| Compound | Symmetry | Theory | Bulk modulus [GPa] |
|---|---|---|---|
| Ba4Nb2O9 | P-3m1 | DFT (r2SCAN) | 84 |